Calculated properties

MgAu6Ge in P4/mmm / r2SCAN / DOS at the Fermi level 0.33 per eV per atom
Sr2CoO4 in I4/mmm / r²SCAN+U / DOS at the Fermi level 0.092 per eV per atom
SrLaY2Fe in P4/mmm / r2SCAN / DOS at the Fermi level 0.81 per eV per atom
CaLa4Ag5 in P4/mmm / r2SCAN / DOS at the Fermi level 0.76 per eV per atom
La5Mg in P-62m / r2SCAN / DOS at the Fermi level 1.47 per eV per atom
PrNiGe2 in Cmcm / r2SCAN / DOS at the Fermi level 0.43 per eV per atom
Sc6Co2Ge in Immm / r2SCAN / DOS at the Fermi level 0.47 per eV per atom
K3Sc2PaTe6 in C2/m / r²SCAN+rVV10 / DOS at the Fermi level 0.55 per eV per atom
Mo3Al4Si2 in C2 / r2SCAN / DOS at the Fermi level 0.49 per eV per atom
La4RuRh2 in C2/m / r2SCAN / DOS at the Fermi level 0.50 per eV per atom
YSc2Mg8 in C2/m / r2SCAN / DOS at the Fermi level 0.67 per eV per atom
YRhSn in Pnma / r2SCAN / DOS at the Fermi level 0.52 per eV per atom